[r²SCAN] CoHf4Ge (space group I422, No. 97): ⟨q_Bader⟩(Hf) = 0.82 e, ⟨q_Bader⟩(Co) = -1.46 e, ⟨q_Bader⟩(Ge) = -1.83 e
[r2SCAN+U] Ni5P4O16 (space group P-1, No. 2): hole mass 24° off [111] = 3.4 mₑ, hole mass 15° off [1−10] = 5.3 mₑ, hole mass 15° off [10−1] = 22 mₑ
[GFN1-xTB (tight binding)] 2H graphite (carbon), initial symmetry P63/mmc: total energy with respect to the diamond structure = 212.2 meV/atom
[r²SCAN] TiNb2O7 (titanium niobium oxide) (space group P1, No. 1): hull distance = 5 meV/atom, atomisation energy per atom = 6.76 eV/atom, ρ = 4.30 g/cm3 [measured: TiNb2O7 (monoclinic, C2/m): density = 4.34 g/cm³]